Calculated properties

ruthenium(III) iodide (RuI$_{3}$) [No. 162], two-dimensional (2D) nanosheet, 1L nanosheet
functional: rVV10
cleavage energy: 0.3 J/m2

Pt$_{7}$Zr [No. 225]
functional: HSE06
density of states within about 0.2 eV of the Fermi level: 0.792 states/eV per atom